Computed values

compound	space group	functional	result
2H-NaTaS$_{2}$	-	r²SCAN	cell volume 141.3 Å³; number of formula units Z 2
Ca$_{2}$LiGa$_{3}$Al$_{4}$	P-4m2, #115	GGA-PBEsol	conventional cell volume 195.9 Å³; number of formula units Z 1
Mn$_{3}$Cu$_{2}$Zn$_{3}$	Immm, #71	r²SCAN	volume of the conventional unit cell (Z = 2) 217.3 Å³
ordered In$_{0.5}$Ga$_{0.5}$Te	R3m, #160	PBE+D3(BJ)	cell volume V (hexagonal axes) 385.0 Å³; number of atoms in the cell 12; volume per atom 32.08 Å³
CaSnSb2O8	Cmmm	HSE	unit cell volume (24 atoms) 297.1 Å³
V$_{2}$W$_{2}$O$_{11}$	P-1, #2	r2SCAN+D4	unit cell volume (Z = 2) 384.3 Å³
ZrMoS$_{4}$	P3m1, #156	rev-vdW-DF2	unit-cell volume (12 atoms) 241.3 Å³
Ni$_{3}$Sn$_{2}$Sb	Cmcm, #63	r²SCAN	unit cell volume 408.2 Å³; number of formula units Z 4
Sn$_{2}$GeSi$_{3}$N$_{8}$	Pm, #6	GGA-PBE	unit cell volume 181.3 Å³; number of formula units Z 1
CaAgCuSi$_{2}$	I-4m2, #119	HISS	unit cell volume (Z = 2) 177.6 Å³
Ba$_{2}$MoSnAs$_{4}$	P-1, #2	r²SCAN	cell volume 1850 Å³; number of formula units Z 8
Rb$_{2}$NaCrF$_{6}$	Fm-3m, #225	r2SCAN+U	unit cell volume 592.4 Å³; number of atoms in the cell 40
MgH$_{4}$O$_{2}$Br$_{2}$	C2/m, #12	r²SCAN	unit cell volume 286.9 Å³; number of formula units Z 2
Sr$_{2}$CaMg$_{6}$	P6/mmm, #191	r²SCAN	volume of the unit cell 283.1 Å³; number of formula units Z 1
Lu3AlO6	Cmc21	r²SCAN	cell volume (Z = 4) 496.0 Å³
KBa$_{2}$Be$_{2}$(BC$_{4}$O$_{12}$)(CO$_{3}$)$_{2}$	I-42d, #122	HSE	unit cell volume (Z = 4) 1525 Å³; volume per atom 12.71 Å³